First-principles data

[DFT (r2SCAN)] Be1 F4 Na1 Rb1 (P3m1, #156): unit cell volume (14 atoms) = 197.7 Å³, volume per atom = 14.12 Å³
[hybrid DFT (HSE06)] hexagonal ErGaO₃: unit cell volume = 360.0 Å³, number of atoms in the cell = 30
[r2SCAN+U] Cu2 Ni1 O5 Si1 (C2/m, #12): unit cell volume = 404.6 Å³, number of formula units Z = 4, volume per atom = 11.24 Å³
[r2SCAN+rVV10] As4 Ge1 Te4 (P3̄m1, #164): conventional cell volume (9 atoms) = 231.1 Å³
[hybrid DFT (HSE06)] Cu1 La1 S3 Sr1 (Pnma, #62): unit cell volume = 538.1 Å³, number of formula units Z = 4
[MACE-MPA-0 (machine-learned potential)] Cd1 Ge1 O5 Si1 (C2/c, #15): volume of the unit cell = 352.7 Å³, number of atoms in the cell = 32
[MACE-MPA-0 (machine-learned potential)] Al1 Li1 O6 Pb2 (R3, #146): cell volume V (hexagonal axes) = 362.5 Å³, number of formula units Z = 3
[r2SCAN+U] Fe2 Mg1 O4 (R3̄m, #166): conventional cell volume (hexagonal axes) = 236.5 Å³, number of formula units Z = 3